{"compound": "indium titanium selenide (InTi2Se4)", "space_group": "Fd-3m", "method": "r²SCAN", "remark": "the magnetic order is undecided", "M_tot [μB per formula unit]": 2.79}
{"compound": "barium thorium palladium phosphide (BaTh2Pd3P3)", "space_group": "P-6m2", "method": "r²SCAN", "M_tot [μB per formula unit]": 0.00}
{"compound": "Heusler Pd2HfIn", "method": "LDA", "M_tot [μB per formula unit]": 0.00}
{"compound": "MnFe3Ge6", "space_group": "P-4c2", "method": "r²SCAN", "M_tot [μB per formula unit]": 0.72}
{"compound": "Ba3GaBi3PF2", "space_group": "Pma2", "method": "r2SCAN+rVV10", "M_tot [μB per formula unit]": 0.00}
{"compound": "Bi2SO5", "space_group": "Pc", "method": "r2SCAN+rVV10", "M_tot [μB per formula unit]": 0.00}
{"compound": "dysprosium rubidium selenide (DyRbSe2)", "space_group": "R-3m", "method": "PBEsol+U+SOC", "remark": "other calculations of this phase find no net moment", "M_tot [μB per formula unit]": 4.90}
{"compound": "magnesium indium fluoride (MgInF3)", "space_group": "Pm-3m", "method": "r2SCAN+rVV10", "M_tot [μB per formula unit]": 0.00}
{"compound": "rubidium copper zirconium sulfide (RbCuZrS3)", "space_group": "Cmcm", "method": "r2SCAN+rVV10", "M_tot [μB per formula unit]": 0.00}
{"compound": "lithium hafnium sulfide (Li2HfS3)", "space_group": "C2/m", "method": "r2SCAN+rVV10", "M_tot [μB per formula unit]": 0.00}
{"compound": "CdIn2GeN4", "space_group": "Pmn21", "method": "HSE06", "M_tot [μB per formula unit]": 0.00}
{"compound": "Cu-Bi compound Cu8Bi", "space_group": "P3", "method": "r²SCAN", "M_tot [μB per formula unit]": 0.00}
{"compound": "barium manganese tantalum nitride (BaMnTaN3)", "space_group": "Fddd", "method": "r²SCAN", "M_tot [μB per formula unit]": 0.00}
{"compound": "Np-Zr-Ru-Hg compound Np3Zr3Ru4Hg2", "space_group": "P4/mmm", "method": "PBE", "M_tot [μB per formula unit]": 3.10}
{"compound": "yttrium cobalt silicide (YCoSi)", "space_group": "Pnma", "method": "r²SCAN", "M_tot [μB per formula unit]": 0.00}
{"compound": "titanium phosphide", "space_group": "I41md", "method": "SOGGA11", "M_tot [μB per formula unit]": 0.44}